Calculated properties

crystal; space group; theory; result
GaAlCu₂STe₃; P1, No. 1; LDA; "cell volume 191.9 Å³; number of atoms in the cell 8"
Cu₃SiO₅; C2, No. 5; r2SCAN; unit-cell volume (Z = 16) 1682 Å³
La6BiPSe4; C2/m; r2SCAN; unit cell volume (24 atoms) 714.1 Å³
InBiSb₂Te₆; Pm, No. 6; SevenNet-0+D3(BJ) (machine-learned potential); "unit cell volume 315.5 Å³; number of atoms in the cell 10"